Computed values

Zn3Ti2O7 in Cmc2_1
functional: Boltzmann equation in r2SCAN
ratio of coherence conductivity κ_c to total lattice thermal conductivity κ_L at 300 K (BTE with the r2SCAN functional): 33.00 %
κ_L,max/κ_L,min at 300 K (r2SCAN, BTE): 1.12
lowest principal lattice thermal conductivity at 300 K from the phonon Boltzmann equation with r2SCAN force constants: 2.70 W/m·K
r2SCAN Boltzmann-equation mean phonon linewidth relative to frequency at 300 K: 4.80 %
directionally averaged lattice contribution to the thermal conductivity at 300 K (DFT, r2SCAN): 2.9 W/m·K

GeBiTe3 in R-3
functional: HSE06+D3(BJ)
calculated min. direct gap: 0.645 eV
hole conductivity effective mass (directional harmonic mean): 0.219 mₑ
Voigt–Reuss–Hill shear modulus: 19.87 GPa
modulus of elasticity (Hill average): 49.43 GPa
C11: 72.12 GPa
C12: 19.16 GPa

BeGeP2 in I-42d, Pm on Ge's site
functional: r2SCAN with HSE06 band edges
Franck–Condon relaxation energy on electron trapping by the 0 charge state: 0.34 eV
⟨ħω⟩ (e⁻ capture, initial q = 0): 27 meV
lower-bound Huang-Rhys factor for capture of an electron by the defect with charge 0: 12.6

CaGaAlSe4 in P4/nbm
functional: r2SCAN+rVV10
average phonon frequency of the Ca atoms: 127 1/cm
average phonon frequency of the Ga atoms: 186 1/cm
average phonon frequency of the Al atoms: 304 1/cm
average phonon frequency of the Se atoms: 144 1/cm

Y3BO3N2 in Pmmm
functional: HSE
calculated VBM–CBM gap: 3.8 eV

Fe6Pd12N in R-3m
functional: r²SCAN
net magnetic moment μ: 1.3 μB per atom

LaAlH6 in Fm-3m
functional: GGA-PBEsol
calculated VBM–CBM gap: 1.8 eV

delafossite copper scandium oxide in R-3m, N_O center
functional: r2SCAN, against HSE06's band edges
acceptor ionization energy: 0.76 eV
energy separation between the deepest defect level and the nearest band edge: 0.76 eV
peak position of the acceptor luminescence band: 2.38 eV
classical carrier capture barrier ΔE_b: 3.06 eV

V11Mn8Al5 in P4/mmm
functional: r²SCAN
crystal density: 5.68 g/cc
crystal binding energy relative to isolated atoms: 4.25 eV atom⁻¹
density of states at the Fermi energy: 0.38 per eV per atom

Sr2CuIrO6 in I4/m
functional: r2SCAN+U
Cu 3d orbital occupancy per atom: 9.2
VBM-referenced center of mass of the occupied Cu 3d partial DOS: -3.91 eV
Ir 5d orbital occupancy per atom: 6.0
VBM-referenced center of mass of the occupied Ir 5d partial DOS: -5.15 eV
O 2p orbital occupancy per atom: 5.1
VBM-referenced center of mass of the occupied O 2p partial DOS: -2.94 eV

ordered CoSb0.25As0.75 in Pm
functional: r²SCAN
elastic constant C44: 53.6 GPa
elastic constant C55: 79.3 GPa
elastic constant C66: 99.8 GPa
elastic constant C15: 0.3 GPa
elastic constant C25: -4.5 GPa
elastic constant C35: -2.2 GPa

ordered Cs0.25Rb0.25K0.5I in P2/m, 1 GPa
functional: r²SCAN
min. optical phonon freq. at Γ (imag. as negative): 22.58 1/cm
average electronic part of the relative permittivity: 2.804
directionally averaged long-wavelength refractive index: 1.674

CoGe2Al6 in P-62m
functional: DFT-LDA
heat of formation: -0.2 eV atom⁻¹

Nb2CSe2 in R-3m
functional: HSE
calculated VBM–CBM gap: 0.0 eV

Li2YBiTe4 in P2/m
functional: rev-vdW-DF2
calculated min. direct gap: 1.285 eV

Pt9Cu3B5 in P-62m
functional: r²SCAN
unscreened intraband plasma energy: 3.11 eV
unscreened plasma energy (minimum over polarisation directions): 2.03 eV
−ε′/ε″ (633 nm): 0.21
solar-weighted absorptance of an optically thick sample: 41 %
luminous transmittance T_lum for a 10 nm thin film: 26 %
average interband ε₂ between 800 and 2500 nm: 44

Nb14WGa in P4/mmm
functional: r²SCAN
lightness in the CIE L*a*b* color space: 82
colour parameter a*: 4
b* value: 5
chroma in the CIE L*a*b* colour space: 6

CaMnCl6 in R-3
functional: r²SCAN
remark: doubtful
hole conductivity effective mass (directional harmonic mean): 4.556 mₑ

KLiScCl5 in C2/c
functional: r2SCAN+rVV10
energy above the convex hull: 28 meV/atom
crystal binding energy relative to isolated atoms: 4.03 eV atom⁻¹
crystal density: 2.16 g/cc

KCaTiCl6 in C2/c
functional: r2SCAN+U+rVV10
average titanium spin moment with its induced spin polarisation included: 1 μ_B

BiGaCl4 in C2/c, conduction electrons
functional: HSE06 + SOC
largest ratio of power factor to scattering time at 300 K: 6.4 ×10¹⁰ W/(m K² s)
largest ratio of power factor to scattering time at 600 K: 9.9 ×10¹⁰ W/(m K² s)
largest ratio of power factor to scattering time at 900 K: 10 ×10¹⁰ W/(m K² s)

SrAl2B2O7 in R32
functional: HSE06+BSE
E_B of the lowest-lying direct exciton: 1.195 eV
lowest dipole-allowed exciton energy: 5.215 eV
index of refraction n at a wavelength of 589 nm accounting for electron-hole attraction: 1.632

AlN, Ca migration by the interstitial mechanism, wurtzite, charge +2
functional: HSE
remark: this method missed its lab check
E_mig (within the (0 0 1) plane): 0.74 eV

schafarzikite-type zinc antimonite, H_i center
functional: r2SCAN with HSE06 band edges
(+1/-1) transition level above the valence band: 2.74 eV
(+1/-1) transition level below the conduction band: 0.89 eV